Calculated properties

compound	space group	functional	result
CuAgO2	C2/m	r2SCAN+U	cell volume 95.36 Å³; number of atoms in the cell 8
Co2MoNbTa2	Fmm2	r2SCAN+rVV10	cell volume 356.2 Å³; number of atoms in the cell 24
ordered In0.25Al0.75P	P3m1	WC	unit cell volume (8 atoms) 173.0 Å³
SbAsO3	P21/c	PBE	cell volume V (Z = 4) 417.8 Å³
BeCd2MgS4	Pc	r2SCAN+rVV10	unit-cell volume (16 atoms) 339.5 Å³; volume per atom 21.22 Å³
TlCu3S2	C2/m	r2SCAN+rVV10	unit cell volume 421.0 Å³; number of formula units Z 4; volume per atom 17.54 Å³
Zn2In7	P-31m	PET-OMat-S (machine-learned potential)	cell volume V 228.9 Å³; number of atoms in the cell 9
Pd	Fm-3m	PBEsol	unit cell volume (4 atoms) 58.17 Å³; volume per atom 14.54 Å³
KCsSe	P4/nmm	PET-OMAD-S (machine-learned potential)	volume of the unit cell (Z = 2) 229.8 Å³
PtTiGe	P63mc	r2SCAN+rVV10	unit cell volume 96.92 Å³; number of atoms in the cell 6; volume per atom 16.15 Å³
MgZnAl4Te8	F-43m	PBE	cell volume 1613 Å³; number of formula units Z 4
Co3O2F4	P21/c	r2SCAN+U	unit cell volume 194.6 Å³; number of atoms in the cell 18
ScCuOS	P4/nmm	PBEsol	volume of the conventional unit cell (8 atoms) 105.4 Å³
RuSeTe	Pmn21	PBE	unit cell volume 125.7 Å³; number of formula units Z 2
RuV2B2	P4/mnc	PBE	cell volume (Z = 4) 202.8 Å³; volume per atom 10.14 Å³
MoV2Ti4	R-3m	r2SCAN	unit cell volume (hexagonal axes) 336.4 Å³; number of atoms in the cell 21